Compound & Symmetry & Method & Result \\
\hline
tetragonal HoGa6 & P4/nbm & DFT-r2SCAN & crystallographic density Dx 7.42 g/cm³ \\
Mg6Pd5Sb & Immm & DFT-r2SCAN & average net Bader charge per Mg atom 1.58 e; average net Bader charge per Pd atom -1.64 e; average net Bader charge per Sb atom -1.32 e \\